Simulation summary

tetragonal strontium nickel palladium antimonide (Sr2NiPd4Sb3) in P-4m2, No. 115 by DFT-r2SCAN → energy above hull 75 meV/atom, cohesive energy 3.92 eV/atom, states at Fermi level 0.51 per eV per atom, unenhanced Sommerfeld coefficient 12.0 mJ/(mol K²), density 7.72 g/cm³, formation energy with spin-orbit coupling -0.686 eV/atom